Calculated properties

Ca2ZnSb2 [Pm]
functional: r2SCAN+rVV10
ΔHf: -0.95 eV/atom

cubic LaRh2(110) on an orthorhombic LiB3O5(100) substrate
functional: r2SCAN+rVV10
shortest nearest-neighbor distance across the interface: 2.18 Å
interface dipole barrier: -0.646 eV

C7H8O2S [P2_1/c]
functional: r2SCAN+rVV10
atomic volume: 9.5 Å³/atom

CsInZnSe2 [Cmme]
functional: HSE06
computed smallest valence-to-conduction band gap at the same k-point: 0.541 eV

Si3GeTe4I4 [P1]
functional: rVV10
remark: without LO-TO splitting
highest Γ-point phonon frequency: 450 1/cm

Pt3GaSi4 [P63/mmc]
functional: r²SCAN
modulus of elasticity in shear: 48 GPa
Young's modulus E: 132 GPa

Sr4CaO5 [I4/m]
functional: r²SCAN
electron band mass: 0.54 mₑ

Ca5Ge3(001) [I4/mcm], a half layer of Ge termination above 2 Ca
functional: r²SCAN
mean in-plane tensile surface stress: -0.9 N/m

Ba2NiZn6 [P-3m1]
functional: r²SCAN
ε′(633 nm): -6.8
imaginary relative permittivity (2nk) at 633 nm: 13

Cs3WF6 [P4/mnc]
functional: r2SCAN+U
local magnetic moment on W: 1.52 μB

In2GeSe4 [C2/m]
functional: HSE06 + spin-orbit coupling
intrinsic conductivity normalised by the relaxation time τ at 300 K: 6.7e-05 ×10¹⁸ per Ω m s
intrinsic conductivity normalised by the relaxation time τ at 600 K: 0.045 ×10¹⁸ per Ω m s
intrinsic conductivity normalised by the relaxation time τ at 900 K: 0.51 ×10¹⁸ per Ω m s

In4GeSb2S [I-42m]
functional: PBEsol
remark: without LO-TO splitting
highest Γ-point phonon frequency: 213 1/cm

TlPbVBr6 [P312]
functional: r2SCAN+U+rVV10
energy above the convex hull: 63 meV/atom
density: 5.07 g/cc
formation energy E_f calculated with spin–orbit coupling (SOC): -0.926 eV/atom

wurtzite CdSe [P63mc], on the r2SCAN+rVV10 structure
functional: r2SCAN with spin-orbit coupling
remark: by independent particles and with the shift to HSE06's gap
high-frequency dielectric constant: 6.06
experimental value: electronic permittivity = 6.2

Cu4AlSi(10-11) [P3m1]
functional: r²SCAN
γ_surf: 1.11 J/m^2

KBa2PbTi2Nb2O12 [P-4m2]
functional: Meep, on r2SCAN
wire grid polarizer contrast ratio at 248 nm: 41.4 dB
pass-axis transmittance of the wire grid at 248 nm: 42 %

MgB2GeO6 [R-3], neutral B vacancy, 40-atom cell
functional: r²SCAN
total magnetization of the cell: 3 μB
maximum site-projected spin moment: 0.791 μB

Cs3ClBr2 [P-3m1]
functional: HSE06
computed smallest valence-to-conduction band gap at the same k-point: 5.551 eV

Cu2InAlSe4 [I-4], Cu(In)
functional: r2SCAN with HSE06 band edges
remark: further charges may be stable
(1−/2−) double acceptor level above the valence band: 1.33 eV
(1−/2−) double acceptor level below the conduction band: 0.14 eV

Li4Ir7As6(211) [Im-3m]
functional: r²SCAN
WF: 4.53 eV

Zr10Ge7 [P-31m]
functional: r²SCAN
average Zr Bader charge: 1.22 e
average Ge Bader charge: -1.75 e

Sr2AlNbO6 [Fm-3m], Cr(Nb), on 1 of 4 sublattice sites
functional: r2SCAN+rVV10
substitutional energy: 4.85 eV

Y6Ge3S14 [P3]
functional: r2SCAN + spin-orbit coupling
remark: The undoped crystal's own electrons and holes change the coefficient by 10 μV/K or more up to 10¹⁸ per cm³ at 900 K, and the second set's often at heavier doping and lower temperature too. Those values hang on the gap, and on giving electrons and holes the same relaxation time. r2SCAN usually makes a gap too narrow. HSE06 gives these bands a gap of 1.98 eV; The holes are so heavy that they may hop rather than move in bands, which the calculation assumes
conductivity-to-relaxation-time ratio (undoped, a direction, 900 K): 0.00055 ×10¹⁸ per Ω m s
intrinsic electrical conductivity in the c direction divided by the relaxation time at 900 K: 0.0020 ×10¹⁸ per Ω m s

Na3Y2PuO6 [C2/m]
functional: r²SCAN
size of the spin moment per plutonium atom with spin-orbit interaction included: 4.19 μB